{"compound": "tetragonal ordered Hf₀.₇₅Ti₀.₂₅Zn₃", "space_group": "P4/mmm, #123", "method": "r2SCAN", "mean net atomic charge of Hf from Bader analysis [e]": 1.37, "mean net atomic charge of Ti from Bader analysis [e]": 1.24, "mean net atomic charge of Zn from Bader analysis [e]": -0.44}
{"compound": "Ba2Ca2Sb2S", "space_group": "I4/mmm", "method": "r²SCAN+rVV10", "Pugh's ductility index (B/G)": 1.51, "longitudinal acoustic velocity [km s⁻¹]": 4.14, "transverse speed of sound [km s⁻¹]": 2.46, "v_m [km s⁻¹]": 2.72, "characteristic Debye temperature Θ [K]": 248, "theoretical minimum κ_L [W/m·K]": 0.47}
{"compound": "Li2BaCd2Ge2", "space_group": "R-3m", "system": "holes", "method": "HSE06+SOC", "thermoelectric power (TEP) at 300 K with doping of 1e+18 per cubic centimetre [μV/K]": -13, "thermoelectric power (TEP) at 300 K with doping of 1e+19 per cubic centimetre [μV/K]": -13, "thermoelectric power (TEP) at 300 K with doping of 1e+20 per cubic centimetre [μV/K]": -13}
{"compound": "tetragonal Sr₂RhSn₈", "space_group": "P4/mmm, #123", "method": "r2SCAN", "Sr 4d partial density of states at the Fermi level per eV per Sr atom": 0.16, "Rh 4d partial density of states at the Fermi level per eV per Rh atom": 0.23, "Sn 5s partial density of states at the Fermi level per eV per Sn atom": 0.041, "Sn 5p partial density of states at the Fermi level per eV per Sn atom": 0.20}
{"compound": "Ga2Al2AsP2Sb", "space_group": "Cmm2", "method": "HISS", "electron effective mass [m_e]": 0.22}
{"compound": "hexagonal LaGaAl", "space_group": "P6̄m2, #187", "method": "PET-OMat-S (machine-learned potential)", "V/N [Å^3/atom]": 24.7}
{"compound": "MgGaAlSe4", "space_group": "I-4", "method": "r2SCAN", "NLO coefficient d_powder [pm/V]": 14.7, "maximum SHG coefficient d for parallel pump and harmonic polarizations [pm/V]": 20.0, "Miller coefficient [pm/V]": 0.165}
{"compound": "rhombohedral CaSn₂P₂", "space_group": "R3̄m, #166", "method": "HSE06", "calculated band gap [eV]": 0.00}